| Compound | Space group | Functional | Result |
|---|---|---|---|
| SiGe | Ama2 | PET-OMAD-S (machine-learned potential) | unit cell volume 339.9 Å³; number of formula units Z 8 |
| Na2FeO3 | Cmc21 | SevenNet-0 (machine-learned potential) | unit-cell volume (24 atoms) 353.0 Å³ |
| NbRuIrCo | Pmmm | HSE06 | unit cell volume (Z = 1) 54.16 Å³ |
| RbBiO2 | R-3m | PBEsol | volume of the conventional unit cell (hexagonal axes, Z = 3) 219.3 Å³ |
| monteponite (CdO) | - | PBEsol | conventional cell volume 104.0 Å³; number of atoms in the cell 8 |
| LaIrGe | P4/nmm | r²SCAN | cell volume V (6 atoms) 133.7 Å³ |
| L12 AuPd3 | Pm-3m | PBEsol | unit-cell volume (Z = 1) 60.47 Å³ |
| RbCd(NO2)3 | R3 | HSE06 | unit cell volume (hexagonal axes) 479.5 Å³; number of formula units Z 3; volume per atom 14.53 Å³ |
| Pt<sub>3</sub>In | P6<sub>3</sub>/mmc | r²SCAN+rVV10 | volume of the conventional unit cell 128.5 Å³; number of formula units Z 2 |
| Mn4FeNi5 | C2/m | r²SCAN | unit-cell volume (Z = 2) 245.3 Å³ |
| β-Sn | - | PBEsol | conventional cell volume (4 atoms) 107.4 Å³ |
| rhodochrosite (manganese carbonate) | - | CHGNet 0.3.0 (machine-learned potential) | cell volume V (hexagonal axes) 325.5 Å³; number of formula units Z 6; volume per atom 10.85 Å³ |
| TaWMo | Cmmm | EAM (force field) | unit cell volume 196.8 Å³; number of atoms in the cell 12 |
| Zr3Co4Sn3 | Imm2 | r²SCAN+rVV10 | unit cell volume 348.4 Å³; number of atoms in the cell 20 |
| LiFeRh<sub>4</sub>Ga<sub>6</sub> | C2/m | r²SCAN | volume of the unit cell 322.3 Å³; number of atoms in the cell 24 |
| Ta2NbB6 | R-3m | rSCAN | cell volume (hexagonal axes) 248.3 Å³; number of formula units Z 3 |
| Te<sub>6</sub>O<sub>11</sub>Br<sub>2</sub> | Cmcm | MACE-MPA-0 (machine-learned potential) | unit cell volume (Z = 4) 1401 Å³ |
| MnAl<sub>3</sub> | Fmmm | r²SCAN | volume of the unit cell 223.2 Å³; number of atoms in the cell 16; volume per atom 13.95 Å³ |
| Ga<sub>2</sub>TeSe | R3m | PBE+D3(BJ) | conventional cell volume (hexagonal axes, 12 atoms) 327.2 Å³ |
| trirutile Li<sub>2</sub>TiF<sub>6</sub> | - | r²SCAN+D3(BJ)-ATM | unit-cell volume (18 atoms) 187.4 Å³ |
| Cd<sub>3</sub>Si<sub>8</sub>C<sub>8</sub> | P3m1 | r²SCAN | unit cell volume 920.4 Å³; number of formula units Z 4 |
| W<sub>2</sub>SiO<sub>6</sub> | C2/m | r²SCAN | unit cell volume 1914 Å³; number of formula units Z 16 |
| HfTiN | Cmmm | SevenNet-l3i5 (machine-learned potential) | unit cell volume (12 atoms) 168.2 Å³ |
| AuSb | I4/mmm | PBEsol | volume of the unit cell 181.2 Å³; number of atoms in the cell 8 |